| Crystal | Symmetry | Theory | Result |
|---|---|---|---|
| orthorhombic TaMoW2 | Pmmm | EAM (force field) | volume of the unit cell (4 atoms) 65.10 Å³; volume per atom 16.28 Å³ |
| monoclinic PbSn2WSe5 | Pc | HSE06+D3 | unit cell volume 861.8 Å³; number of formula units Z 4 |